DFT results

crystal & space group & theory & result \\
\hline
V2Ni10AsP & I4/mmm & DFT-PBEsol & cell volume 322.4 Å³; number of formula units Z 2 \\
ZrTa2N & P4/nmm & DFT-PBEsol & cell volume 120.5 Å³; number of atoms in the cell 8 \\
L21 Co2VAl & - & DFT (r2SCAN) & cell volume 186.7 Å³; number of formula units Z 4 \\
Ra2SrS3 & Immm & PET-MAD-S 1.6 (machine-learned potential) & cell volume 395.2 Å³; number of formula units Z 2 \\
MnFeIr4Al2 & P4/mmm & DFT (r2SCAN) & cell volume 109.1 Å³; number of atoms in the cell 8 \\
MnPt5Zn4 & P4/mmm & MACE-MPA-0 (machine-learned potential) & cell volume 146.4 Å³; number of formula units Z 1 \\
TiMoN2 & P-3m1 & PET-OMat-S (machine-learned potential) & cell volume 39.67 Å³; number of atoms in the cell 4 \\
Fr2MnI5Cl & I4mm & DFT (r2SCAN) & cell volume 761.9 Å³; number of formula units Z 2; volume per atom 42.33 Å³ \\
K2Au3 & Immm & DFT (r2SCAN) & cell volume 270.3 Å³; number of formula units Z 2; volume per atom 27.03 Å³ \\
CoTi4N3 & P63/mmc & DFT (r2SCAN) & cell volume 170.7 Å³; number of formula units Z 2; volume per atom 10.67 Å³ \\
LuF3 & P63/mmc & SevenNet-0 (machine-learned potential) & cell volume 88.35 Å³; number of atoms in the cell 8 \\
Ca3PtN & Cmcm & r2SCAN+rVV10 & cell volume 418.0 Å³; number of formula units Z 4 \\